First-principles data

When K2Y2PaSe6 (C2/m, No. 12) is calculated with r2SCAN+rVV10, the Vzz(K) is -1.25 ×10²¹ V/m², the asymmetry parameter of the electric field gradient at K is 0.06, the K NQCC (absolute value) is 1.83 MHz, the highest K NQR frequency is 0.913 MHz, the Vzz(Y) is 1.41 ×10²¹ V/m² and the asymmetry parameter of the electric field gradient at Y is 0.27. We ran HSE06 hybrid DFT on RaSrF4 (I41/amd, No. 141) and found that its calculated bandgap energy is 8.08 eV.